First-principles data

At the PBEsol level, NiPtCu2 (C2/m, #12) shows a cell volume (Z = 2) of 98.23 Å³.
At the PW91 level, Hf2TaNbV8 (R3m, #160) shows a cell volume (hexagonal axes) of 568.6 Å³, a number of formula units Z of 3 and a volume per atom of 15.80 Å³.